Computed values

| compound | space group | case | functional | remark | result |
|---|---|---|---|---|---|
| InTa7O19 | P-6c2 | - | r²SCAN | - | E_hull 32 meV per atom; crystal binding energy relative to isolated atoms 7.11 eV per atom; theoretical density 8.43 g/cc; SOC-corrected formation energy -2.951 eV per atom |
| film of Pt(111) on layered boron nitride-type BN(0001) | - | - | r2SCAN+rVV10 | this method failed its lab check | separation work 0.58 J/m^2; min(W_sep, 2γ_metal) 0.58 J/m^2; Young–Dupré contact angle 137 ° |
| Gd₂Cl₃ (gadolinium chloride) | C2/m, #12 | at 300 K | r2SCAN+rVV10 | - | 100 × F_cubic/F_harmonic at classical thermal displacements 21; percent 4-phonon contribution to τ⁻¹ of heat-carrying phonons 6; percentage of κ_lat carried by phonon coherences 3 |
| Hf₂Ti₃C₄ (hafnium titanium carbide) | C2/m, #12 | - | r²SCAN | - | volume per atom 12 Å3/atom |
| MgZnSeS | P3m1, #156 | at 300 K | r²SCAN | - | intragrain lattice thermal conductivity along a for a grain size of 100 nm 9.9 W/(m K); b-axis lattice thermal conductivity of a single 100 nm grain 9.9 W/(m K); lattice thermal conductivity along the c axis within a single 100 nm grain 5.2 W/(m K) |
| Ta-Rh-Al compound TaRh₂Al₅ | Cm, #8 | - | PBEsol | - | mean density of states in a window of roughly ±0.2 eV centred on EF 0.337 states/eV per atom |
| ZrSe3 | P21/m | - | r2SCAN+rVV10 | - | heat of formation -1.2 eV per atom |
| La-Zn-Al compound La₈Zn₂Al | C2/m, #12 | - | r²SCAN | - | interband imaginary permittivity ε″ at 0.5 eV 92; interband imaginary permittivity ε″ at 0.75 eV 65; interband imaginary permittivity ε″ at 1 eV 49; interband imaginary permittivity ε″ at 1.25 eV 40; interband imaginary permittivity ε″ at 1.5 eV 35; interband imaginary permittivity ε″ at 2 eV 25 |